Computed values

We ran a hydrogen-like model (on r2SCAN's band mass) on Ga on Be's site in BeZnSi2As4 (I-4) (remark: a hydrogen-like estimate) and found that its defect's donor level by HSE06, below the conduction-band bottom is 0.04 eV and its defect's deepest level by HSE06, from the nearer band edge is 0.04 eV.